{"formula": "orthorhombic C7H8OS2", "sg": "Pca2_1", "xc": "r²SCAN+rVV10", "calculated least direct gap [eV]": 2.83}
{"formula": "Rb3NpF6", "sg": "C2", "xc": "r2SCAN meta-GGA", "distance to the next valence band of its spin [eV]": 0.12}
{"formula": "tetragonal Ti4O5(101) grown on tetragonal Ba4Sb2O(101)", "xc": "r²SCAN+rVV10", "shortest distance across [Å]": 1.90, "interface dipole [eV]": 2.60}
{"formula": "tetragonal I3 K2 Na1", "sg": "I4/mmm", "xc": "PET-MAD-S 1.6 (machine-learned potential)", "lowest optical phonon at the zone centre (negative if imaginary) [cm⁻¹]": 29.66}